Computed values

Crystal, Functional, Remark, Calculated band gap excluding tail states [eV]
a-Ge21Se60S19 (at.%), r2SCAN+D3, a learned potential made the glass, 1.919